| Compound | Symmetry | Method | Result |
|---|---|---|---|
| YPS | #129 | r²SCAN | L* 72; color coordinate a* 3; b* (CIELAB color) 28; CIE 1976 a,b chroma 28 |
| TaW4Mo intermetallic | #11 | r²SCAN | L* 78; color coordinate a* 2; b* (CIELAB color) 1; CIE 1976 a,b chroma 3 |
| Li4Mg2HgGa intermetallic | #115 | r²SCAN | L* 66; color coordinate a* 18; b* (CIELAB color) -27; CIE 1976 a,b chroma 33 |
| PdPtZn2 | Fm-3m | r²SCAN | L* 77; color coordinate a* 4; b* (CIELAB color) 1; CIE 1976 a,b chroma 4 |
| Nb2CuGa3 | P63/mmc | r²SCAN | L* 78; color coordinate a* -2; b* (CIELAB color) 5; CIE 1976 a,b chroma 5 |
| Sc6Ge2SiSe3 | C2/m | r²SCAN | L* 70; color coordinate a* 2; b* (CIELAB color) 3; CIE 1976 a,b chroma 4 |
| BaFeGa3 intermetallic | #221 | r²SCAN | L* 77; color coordinate a* 5; b* (CIELAB color) -5; CIE 1976 a,b chroma 7 |
| YMgRh intermetallic | #189 | r²SCAN | L* 79; color coordinate a* -1; b* (CIELAB color) -1; CIE 1976 a,b chroma 2 |
| CaMg2Pd2Ge2 | R-3m | r²SCAN | L* 73; color coordinate a* 13; b* (CIELAB color) 13; CIE 1976 a,b chroma 18 |
| palladium indium selenide Pd2InSe3 | #164 | r²SCAN | L* 78; color coordinate a* 0.00; b* (CIELAB color) -3; CIE 1976 a,b chroma 3 |
| Ni4GeSb | #63 | r²SCAN | L* 79; color coordinate a* 4; b* (CIELAB color) 8; CIE 1976 a,b chroma 9 |
| Sr3Zn7Ga4 intermetallic | #12 | r²SCAN | L* 84; color coordinate a* -1; b* (CIELAB color) 3; CIE 1976 a,b chroma 3 |
| hafnium nickel phosphide HfNi4P2 | #136 | r²SCAN | L* 71; color coordinate a* 3; b* (CIELAB color) 1 |
| Ta5Nb2Ni6 intermetallic | #166 | r²SCAN | L* 79; color coordinate a* 3; b* (CIELAB color) -1; CIE 1976 a,b chroma 3 |
| Y6PtTe3S2 | C2/m | r2SCAN+rVV10 | L* 60; color coordinate a* 1; b* (CIELAB color) 5; CIE 1976 a,b chroma 6 |
| BaSrMg2In2 intermetallic | #164 | r²SCAN | L* 75; color coordinate a* 5; b* (CIELAB color) 0.00; CIE 1976 a,b chroma 5 |
| Y4Ni3Ga intermetallic | #25 | r²SCAN | L* 79; color coordinate a* 1; b* (CIELAB color) 2; CIE 1976 a,b chroma 2 |
| Ca2Ir3CuSn4 intermetallic | #115 | r²SCAN | L* 78; color coordinate a* 2; b* (CIELAB color) 8; CIE 1976 a,b chroma 9 |
| ScZrAg intermetallic | #12 | r²SCAN | L* 81; color coordinate a* 1; b* (CIELAB color) 1; CIE 1976 a,b chroma 2 |
| YCu2Au4 | I4/mmm | r²SCAN | L* 82; color coordinate a* 1; b* (CIELAB color) 6; CIE 1976 a,b chroma 6 |
| sodium silver chloride NaAg2Cl4 | #74 | r2SCAN+rVV10 | L* 27; color coordinate a* 3; b* (CIELAB color) -1; CIE 1976 a,b chroma 3 |
| yttrium chromium gold carbide Y2CrAuC | #123 | r²SCAN | L* 71; color coordinate a* 5; b* (CIELAB color) 0.00; CIE 1976 a,b chroma 5 |
| Y2Pt2Ga3 intermetallic | #12 | r²SCAN | L* 77; color coordinate a* 4; b* (CIELAB color) 4; CIE 1976 a,b chroma 5 |
| Sc2MnCo2 intermetallic | #71 | r²SCAN | L* 79; color coordinate a* -2; b* (CIELAB color) 2; CIE 1976 a,b chroma 2 |
| YPd4Sn intermetallic | #12 | r²SCAN | L* 77; color coordinate a* 1; b* (CIELAB color) 6; CIE 1976 a,b chroma 6 |
| YZnGa5 intermetallic | #123 | r²SCAN | L* 89; color coordinate a* 1; b* (CIELAB color) 3; CIE 1976 a,b chroma 3 |
| Y5Ga2B8 | P4/mbm | r²SCAN | L* 74; color coordinate a* 0.00; b* (CIELAB color) 3; CIE 1976 a,b chroma 3 |
| Sc2MgAu2 intermetallic | #127 | r²SCAN | L* 81; color coordinate a* -1; b* (CIELAB color) 4; CIE 1976 a,b chroma 4 |
| BaSc2Pt9 intermetallic | #166 | r²SCAN | L* 83; color coordinate a* 2; b* (CIELAB color) 2; CIE 1976 a,b chroma 3 |
| YAsSe | I4/mmm | r²SCAN | L* 67; color coordinate a* 14; b* (CIELAB color) 20; CIE 1976 a,b chroma 24 |
| BaCoAl4 intermetallic | #51 | r²SCAN | L* 76; color coordinate a* -2; b* (CIELAB color) 1; CIE 1976 a,b chroma 2 |
| lanthanum platinum aluminum germanide LaPtAlGe2 | #107 | r²SCAN | L* 79; color coordinate a* 1; b* (CIELAB color) 6; CIE 1976 a,b chroma 6 |